Calculated properties

MgBeSi2As4 (space group I-4, tetragonal) / HSEsol (remark: doubtful: it includes the strain energy of another functional's geometry) / mixing energy relative to MgSiAs2 and BeSiAs2 in the I-42d structure 48.71 meV atom⁻¹